According to DFT-r2SCAN, AgZn [Cm, no. 8] has an abs. cross section per particle volume (small sphere in water, 400–700 nm) of 15 μm²/μm³ and an abs. cross section per particle volume (small sphere in water, 700–1350 nm) of 2.0 μm²/μm³.
According to DFT-r2SCAN, Ir₃AuZn₄ [I4/mmm, no. 139] has an abs. cross section per particle volume (small sphere in water, 400–700 nm) of 18 μm²/μm³ and an abs. cross section per particle volume (small sphere in water, 700–1350 nm) of 5.4 μm²/μm³.
At the DFT-r2SCAN level, Ba₂PtZn₃Ge₄ [P4̄m2, no. 115] shows an abs. cross section per particle volume (small sphere in water, 400–700 nm) of 17 μm²/μm³ and an abs. cross section per particle volume (small sphere in water, 700–1350 nm) of 7.1 μm²/μm³.
At the DFT-r2SCAN level, Zr3Ir2 [P-3m1] shows an abs. cross section per particle volume (small sphere in water, 400–700 nm) of 15 μm²/μm³ and an abs. cross section per particle volume (small sphere in water, 700–1350 nm) of 6.0 μm²/μm³.
At the r2SCAN+rVV10 level, LiIn2PaTe4 [P2/m] shows an abs. cross section per particle volume (small sphere in water, 400–700 nm) of 8.5 μm²/μm³ and an abs. cross section per particle volume (small sphere in water, 700–1350 nm) of 2.0 μm²/μm³.
According to DFT-r2SCAN, SrLaSn₆ [R3̄m, no. 166] has an abs. cross section per particle volume (small sphere in water, 400–700 nm) of 14 μm²/μm³ and an abs. cross section per particle volume (small sphere in water, 700–1350 nm) of 3.0 μm²/μm³.
According to DFT-r2SCAN, BaAu₃Ga [P4/nmm, no. 129] has an abs. cross section per particle volume (small sphere in water, 400–700 nm) of 21 μm²/μm³ and an abs. cross section per particle volume (small sphere in water, 700–1350 nm) of 7.9 μm²/μm³.
According to DFT-r2SCAN, Sc₃NiAu₂Zn₃ [P6̄2m, no. 189] has an abs. cross section per particle volume (small sphere in water, 400–700 nm) of 19 μm²/μm³ and an abs. cross section per particle volume (small sphere in water, 700–1350 nm) of 5.9 μm²/μm³.